When TiSe [Pnma] is calculated with PBE, the unit-cell volume (Z = 4) is 140.9 Å³.